First-principles data

With r2SCAN meta-GGA, we obtain for the orthorhombic Ca1 Mg1 Pb1 (210) surface [#62] a surface energy per unit area of 0.7 J m-2.